Calculated properties

LiNbRhAl in No. 216 by HSE06, on the structure from r²SCAN -> electronic permittivity in HSE06 22.64
SrCa₃S₄ in No. 65 by HSE06, on the structure from HSEsol -> electronic permittivity in HSE06 4.44
zinc tetracyanonickelate(II) in No. 66 by HSE06, on the structure from r²SCAN -> electronic permittivity in HSE06 2.58
BaLa₂S₄ in No. 122 by HSE06, on the structure from r²SCAN+rVV10 -> electronic permittivity in HSE06 6.27